Ga₄NPSb₂ (R3m); PET-MAD-S 1.6 (machine-learned potential); volume of the conventional unit cell (hexagonal axes): 530.2 Å³; number of formula units Z: 3; volume per atom: 22.09 Å³
PtSe2 (Pa-3); MACE-MPA-0 (machine-learned potential); volume of the conventional unit cell: 239.7 Å³; number of atoms in the cell: 12
RuIrO₅ (Cmc2₁); r2SCAN+rVV10; volume of the conventional unit cell: 309.4 Å³; number of atoms in the cell: 28; volume per atom: 11.05 Å³
AuNbS₂ (P-6m2); r²SCAN; volume of the conventional unit cell (Z = 1): 75.20 Å³; volume per atom: 18.80 Å³
Cd (I4/mmm); GGA-PBEsol; volume of the conventional unit cell (2 atoms): 42.78 Å³
Cu₂TlAlSe₂S₂ (P1); HSEsol; volume of the conventional unit cell (Z = 1): 170.3 Å³; volume per atom: 21.29 Å³
Cs₂RbCoF₅ (P4/mbm); PBE+U; volume of the conventional unit cell: 422.6 Å³; number of formula units Z: 2
Sr2Zn3Al (Fmmm); r²SCAN; volume of the conventional unit cell: 1233 Å³; number of atoms in the cell: 48
HfZr₂N₃ (Immm); PET-OMat-S (machine-learned potential); volume of the conventional unit cell: 143.7 Å³; number of formula units Z: 2; volume per atom: 11.98 Å³
paraguanajuatite (Bi₂Se₃); GGA-PBE; volume of the conventional unit cell (hexagonal axes): 481.6 Å³; number of atoms in the cell: 15
TaMnNi₅Rh (Pmmm); SCAN; volume of the conventional unit cell (Z = 1): 95.09 Å³
Cu2GeSe3 (Cc); MACE-MPA-0+D3(BJ) (machine-learned potential); volume of the conventional unit cell (24 atoms): 508.8 Å³; volume per atom: 21.20 Å³
ThCu₂Ge₂ (I4/mmm); r²SCAN; volume of the conventional unit cell (10 atoms): 175.4 Å³
Ti₃Co₄Pt (R-3m); AM05; volume of the conventional unit cell (hexagonal axes, Z = 3): 296.4 Å³; volume per atom: 12.35 Å³
Au3InO6 (R-3m); r²SCAN; volume of the conventional unit cell (hexagonal axes): 476.7 Å³; number of formula units Z: 3
Sc₂NbSb (P4/mmm); MS-B86bl; volume of the conventional unit cell: 85.23 Å³; number of atoms in the cell: 4
Zn2CdO3 (Cmc21); MACE-MPA-0+D3(BJ) (machine-learned potential); volume of the conventional unit cell: 322.4 Å³; number of atoms in the cell: 24
NaSnTeI (P4/mmm); r2SCAN+rVV10; volume of the conventional unit cell (20 atoms): 647.4 Å³; volume per atom: 32.37 Å³
MnSnS₄ (P2/m); r2SCAN+rVV10; volume of the conventional unit cell: 124.1 Å³; number of formula units Z: 1; volume per atom: 20.69 Å³
Hf₂ZrNiSi₄ (Pmm2); PET-OMat-S (machine-learned potential); volume of the conventional unit cell (Z = 1): 132.0 Å³
TaNb₃VN₅ (R3m); PET-MAD-S 1.6 (machine-learned potential); volume of the conventional unit cell (hexagonal axes): 311.5 Å³; number of atoms in the cell: 30
NaHS (P2₁/m); GGA-PBEsol; volume of the conventional unit cell (Z = 2): 99.49 Å³
CrVO4 (Cmmm); GGA-PBEsol; volume of the conventional unit cell (12 atoms): 113.8 Å³
H₄MgO₂Cl₂ (C2/m); GGA-PBE; volume of the conventional unit cell (18 atoms): 249.3 Å³; volume per atom: 13.85 Å³